LaBi2 (Cmce) / r2SCAN+rVV10 / conventional cell volume (24 atoms): 792.5 Å³ / volume per atom: 33.02 Å³